r²SCAN+rVV10 with HSE06 band edges predicts that a Sb-on-Te antisite (Sb_Te) in CdAlSbTe (R3m) (under the most favorable growth conditions for the defect) has a formation energy at the VBM for charge state 0 of 0.92 eV and a formation energy at the VBM for charge state -1 of 1.10 eV.